First-principles data

HSE06 predicts that Li3LuO3 (R-3) has a unit-cell volume (hexagonal axes) of 440.6 Å³ and a number of atoms in the cell of 42.
r2SCAN gives cadmium hafnate (R-3, #148) a unit-cell volume (hexagonal axes, Z = 6) of 394.1 Å³.
r2SCAN0 predicts that half-Heusler MnNiSb (F-43m, #216) has a unit-cell volume (Z = 4) of 207.2 Å³.
HSE06 predicts that Zn3TeN4 (I-42m) has a unit-cell volume (Z = 2) of 201.6 Å³ and a volume per atom of 12.60 Å³.
PBEsol gives CoPt3Ge2Si2 (P4mm, #99) a unit-cell volume of 113.9 Å³, a number of formula units Z of 1 and a volume per atom of 14.24 Å³.
PBEsol gives zinc-blende GaSb (F-43m) a unit-cell volume of 228.2 Å³, a number of formula units Z of 4 and a volume per atom of 28.53 Å³.
r2SCAN predicts that K7NaBaCu (P-3m1, #164) has a unit-cell volume of 1260 Å³ and a number of formula units Z of 2.
PBEsol predicts that ordered Sn0.25Si0.75O2 (C2/m, #12) has a unit-cell volume (24 atoms) of 212.3 Å³.
r2SCAN+rVV10 gives AcSbBr6 (C2/m, #12) a unit-cell volume (16 atoms) of 581.9 Å³.
r2SCAN predicts that LiAuO2 (Cmcm) has a unit-cell volume of 199.0 Å³, a number of atoms in the cell of 16 and a volume per atom of 12.44 Å³.
PBE predicts that KAgN2O4 (Cm) has a unit-cell volume of 305.1 Å³ and a number of formula units Z of 2.
SevenNet-0 (machine-learned potential) predicts that Cu2IrOsO6 (R-3, #148) has a unit-cell volume (hexagonal axes, 30 atoms) of 320.4 Å³ and a volume per atom of 10.68 Å³.
TM gives BaMgSb (I4/mmm, #139) a unit-cell volume of 381.5 Å³ and a number of atoms in the cell of 12.
HSE06 predicts that CdPb3Se2STe (Cm, #8) has a unit-cell volume of 513.8 Å³ and a number of formula units Z of 2.
PBE predicts that Na4O(O2) (Pmna, #53) has a unit-cell volume (14 atoms) of 205.1 Å³.
r2SCAN predicts that CrCo5 (Pm, #6) (remark: doubtful) has a unit-cell volume of 65.14 Å³ and a number of formula units Z of 1.